r2SCAN + spin-orbit coupling gives n-type carriers in rhombohedral perovskite BiAlO$_3$ a Seebeck coefficient (1e+18 cm⁻³ doping, 900 K) of -639 μV/K, a Seebeck coefficient (1e+19 cm⁻³ doping, 900 K) of -441 μV/K, a Seebeck coefficient (1e+20 cm⁻³ doping, 900 K) of -248 μV/K and a Seebeck coefficient (1e+21 cm⁻³ doping, 900 K) of -92 μV/K.